First-principles data

Crystal	Space group	Theory	Remark	Magnetic moment [μB per formula unit]
orthorhombic V2Cr2Al5	No. 71	DFT-PBEsol	another spin order may be lower	1.76
orthorhombic ZrBr4	No. 29	r2SCAN+rVV10	-	0.00